Computed values

Crystal	Symmetry	Theory	Remark	Result
Al2AsInP2	Cmc2_1	r²SCAN+rVV10	-	total magnetic moment 0.00 μB/formula unit
cobalt magnesium chromium oxide CoMgCr4O8	F-43m	DFT-PBEsol	not the ground state	total spin moment 15.00 μB/formula unit
Ta-Ni compound TaNi7	Fm-3m	revTPSS	another spin order may be lower	net moment 1.95 μB/formula unit
platinum vanadium telluride PtV2Te6	C2/m	HLE17	other calculations of this phase find no net moment	net moment 3.8 μB/formula unit